First-principles data

hexagonal YNiAl intermetallic in P-62m, hexagonal was studied in r²SCAN, where its unit cell volume equals 162.2 Å³, its number of formula units Z equals 3 and its volume per atom equals 18.02 Å³.